Simulation summary

crystal; symmetry; functional; calculated lowest direct bandgap [eV]
CsNaZn2Sb2; P-3m1; LAK; 1.136
tetragonal KAgBr₂; P4/nmm, tetragonal; DFT (LDA); 1.568